Calculated properties

We ran r²SCAN on B2 RhMg and found that its electron-phonon resistivity at 300 K is 4.3 μΩ·cm.